Calculated properties

When triclinic K6YZr4Se10 [No. 2] is calculated with r2SCAN+rVV10, the net moment per formula unit is 0.00 μB.
When tetragonal Hg3Mn2Se5 [No. 119] is calculated with r2SCAN+rVV10, the total spin moment is 0.00 μB per formula unit.
We ran r2SCAN+D4 on monoclinic NH2TeF5 [No. 4] and found that its magnetic moment is 0.00 μB per formula unit.
We ran r2SCAN+rVV10 on Na2Ti3O7 [P21/m] and found that its net magnetic moment is 0.00 μB/formula unit.
We ran HSE06+D3 on tetragonal CsLa2I5 [No. 140] and found that its total magnetic moment is 0.00 μB per formula unit.
We ran DFT (r2SCAN) on NaScZr4Co4Bi4Te2 [P3m1] and found that its magnetic moment is 0.00 μB/formula unit.
When In2GeSiSe6 [P31m] is calculated with r2SCAN+rVV10, the magnetic moment is 0.00 μB/formula unit.
We ran r2SCAN+rVV10 on trigonal ZnGa3Ge2As3Te [No. 164] and found that its net moment per formula unit is 0.00 μB.
We ran hybrid DFT (HSE06) on orthorhombic Fe2Rh4SnPb [No. 65] (remark: another spin order may be lower) and found that its net magnetic moment is 8.55 μB/formula unit.
When monoclinic CoFe3PdNi [No. 6] is calculated with AM05 (remark: another spin order may be lower), the magnetic moment is 10.45 μB/formula unit.
We ran r2SCAN+rVV10 on tetragonal Ba2BiScO5 [No. 107] and found that its magnetic moment is 0.00 μB per formula unit.
When hollandite TiO2 is calculated with r2SCAN+U, the total spin moment is 0.00 μB per formula unit.
We ran DFT (r2SCAN) on orthorhombic ZnMnO3 [No. 63] (remark: another spin order may be lower) and found that its total spin moment is 3.0 μB per formula unit.
When trigonal Li2CaC6P [No. 156] is calculated with r2SCAN+rVV10, the net moment is 0.00 μB/formula unit.
When rhombohedral Ag2TaSbO6 [No. 148] is calculated with DFT (r2SCAN), the magnetic moment is 0.00 μB/formula unit.
We ran HSE06+D3 on GeSi7 [I-42m] and found that its total magnetic moment per formula unit is 0.00 μB.
When tetragonal FeCo3 [No. 123] is calculated with AM05, the net magnetic moment is 7.53 μB per formula unit.
When tetragonal Hf3FeIr2 [No. 123] is calculated with MS0 (remark: another spin order may be lower), the magnetic moment is 0.83 μB per formula unit.
We ran r2SCAN+rVV10 on MoSBr [F-43m] and found that its net magnetic moment is 0.00 μB per formula unit.
We ran DFT (r2SCAN) on orthorhombic Ba2SrCu3O7 [No. 47] and found that its net moment per formula unit is 0.00 μB.
We ran r2SCAN+U on InTiF6 [P-1] (remark: the magnetic order is undecided) and found that its magnetic moment is 1.00 μB per formula unit.
We ran r2SCAN+rVV10 on monoclinic Ta2VSe6 [No. 12] and found that its net magnetic moment is 0.00 μB per formula unit.
When SrBi2O6 [P-31m] is calculated with HSEsol, the total magnetic moment is 0.00 μB/formula unit.
We ran DFT-PBEsol on B20 RuGe [No. 198] and found that its net moment per formula unit is 0.00 μB.